First-principles data

La2Zn6SiGe (Amm2, #38)
functional: PET-OMat-S (machine-learned potential)
average volume per atom: 19.4 A^3/atom

h-YInO3, native O interstitial (O_{i}), under the most favorable growth conditions for the defect
functional: r²SCAN with HSE06 band edges
formation energy with the Fermi level at midgap: 2.54 eV

Ta2WMo2S10 (Cm, #8), two-dimensional crystal, 1 monolayer
functional: r²SCAN
electronic DOS in a window of about ±0.2 eV centered on the Fermi energy: 0.322 states/eV per atom

glassy ZnSnO (atomic ratio Zn:Sn:O = 20:20:60), C interstitial (C_{i}), site average
functional: HSE
remark: this method failed its lab check; a learned potential made the glass; only 1 of 6 sites gave a value
effective Hubbard U in charge state +3: -1.40 eV
effective Hubbard U in charge state -1: 0.36 eV